crystal, space group, method, result, experimental value
Sm3AgN, "Imma, No. 74", r2SCAN, modulus of rigidity (G) 38 GPa; Young modulus 99 GPa, -
FeSnO(BO3), "Pnma, No. 62", r2SCAN+U+rVV10, modulus of rigidity (G) 51 GPa; Young modulus 128 GPa, -
Sc3MnSi3, "C2/m, No. 12", r2SCAN, modulus of rigidity (G) 74.3 GPa; Young modulus 179 GPa; Poisson's ratio 0.21; D_calc 3.73 g/cm3; incompressibility K 102 GPa; universal elastic anisotropy index 0.15, -
HoIrSn, P-62m, r2SCAN, modulus of rigidity (G) 46.6 GPa; Young modulus 125 GPa; Poisson's ratio 0.34; D_calc 12.7 g/cm3; incompressibility K 132 GPa; universal elastic anisotropy index 1.0, -
C28H24CoN18, "P-1, No. 2", r2SCAN+rVV10, modulus of rigidity (G) 5.7 GPa; Young modulus 15.4 GPa; Poisson's ratio 0.35; D_calc 1.60 g/cm3; incompressibility K 15.1 GPa; universal elastic anisotropy index 6.5, -
In7AlAs8, "C2, No. 5", r2SCAN+rVV10, modulus of rigidity (G) 30 GPa; Young modulus 78 GPa, -
Ni3Bi2S2, "C2/m, No. 12", r2SCAN, modulus of rigidity (G) 19.8 GPa; Young modulus 54.0 GPa; Poisson's ratio 0.37; D_calc 8.48 g/cm3; incompressibility K 66.7 GPa; universal elastic anisotropy index 0.87, "Ni3Bi2S2 (parkerite, Pmc21): density 8.4 g/cm³"
KSi3As3, "Pbam, No. 55", r2SCAN, modulus of rigidity (G) 21 GPa; Young modulus 51 GPa, -
Zr2ZnAl3, "P6_3/mmc, No. 194", LDA, modulus of rigidity (G) 94 GPa; Young modulus 227 GPa, -
Mg3ScS4, Cmmm, r2SCAN, modulus of rigidity (G) 51.0 GPa; Young modulus 125 GPa; Poisson's ratio 0.23; D_calc 2.87 g/cm3; incompressibility K 76.4 GPa; universal elastic anisotropy index 0.13, -